Computed values

orthorhombic FeKOS(010) surface (space group Cmcm) by r²SCAN → surface formation energy 0.24 J/m^2